| Compound | Symmetry | System | Method | Remark | Formation energy (E_F = E_g/2) [eV] |
|---|---|---|---|---|---|
| MgMoTeO6 | P21212 | N-for-O substitution, 4c site at fractional coordinates (0.23, 0.17, 0.21), growth optimized for forming this defect | r²SCAN+rVV10 with HSE06 band edges | further charges may be stable | 3.32 |
| Cs3B6H12Se4Br | P63mc | Ba-for-Cs substitution, Δμ from equilibrium with the host's decomposition products | r²SCAN with HSE06 band edges | - | 2.08 |
| rubidium terbium scandium telluride (Rb2TbScTe4) | P2/m | antisite Tb on the Sc sublattice, under the most favorable growth conditions for the defect | r²SCAN+rVV10 with HSE06 band edges | - | 0.01 |
| hafnium sulfide (HfS2) | P63/mmc | vacancy on the S sublattice, under the most favorable growth conditions for the defect | r²SCAN+rVV10 with HSE06 band edges | further charges may be stable | 1.36 |
| barium calcium tungsten oxide (Ba2CaWO6) | I4/m | vacancy on the Ca sublattice, under the most favorable growth conditions for the defect | r²SCAN with HSE06 band edges | - | 1.09 |
| Lu2SiO5 | P21/c | Al-for-Si substitution, under the most favorable growth conditions for the defect | r²SCAN with HSE06 band edges | further charges may be stable | -0.02 |
| SrGe2P2 | P42mc | S on P's site, in the growth that favours it most | r²SCAN with HSE06 band edges | - | 1.61 |
| zinc tungsten oxide (ZnWO4) | P2/c | native Zn interstitial, under the most favorable growth conditions for the defect | r²SCAN with HSE06 band edges | further charges may be stable | -0.10 |
| beryllium oxide (BeO) | P42/mnm | Mg-for-Be substitution, under the most favorable growth conditions for the defect | r²SCAN with HSE06 band edges | - | 1.38 |
| KSi2P3 | C2/c | Ba on K's site, site 8f at 0.17 0.44 0.43, in the growth that favours it most | r²SCAN with HSE06 band edges | further charges may be stable | -0.43 |
| mercury zinc sulfide (Hg2ZnS3) | Cmc21 | Li-for-Hg substitution, under the most favorable growth conditions for the defect | r²SCAN with HSE06 band edges | - | 0.24 |
| Ag3Sn2Ge3P6 | I-43m | As-for-P substitution, under the most favorable growth conditions for the defect | r²SCAN with HSE06 band edges | - | -0.02 |
| Sr(NO3)2 | Pa-3 | Cu at an interstitial site, Δμ from equilibrium with the host's decomposition products | r²SCAN with HSE06 band edges | further charges may be stable | 3.15 |
| wurtzite-derived BeSiN2 | - | antisite Si on the Be sublattice, under the most favorable growth conditions for the defect | r²SCAN with HSE06 band edges | further charges may be stable | 1.38 |
| Li3BS3 | Pnma | H at an interstitial site, under the most favorable growth conditions for the defect | r²SCAN with HSE06 band edges | - | 1.34 |
| ordered CdSe0.25S0.75 | R3m | H at an interstitial site, under the most favorable growth conditions for the defect | r²SCAN+rVV10 with HSE06 band edges | further charges may be stable | 1.34 |